Computed values

Crystal  Space group  Method  Lowest optical-branch frequency at the BZ center (negative for an imaginary mode) [1/cm]
YAg3P  P4mm  PET-OMat-S (machine-learned potential)  91.95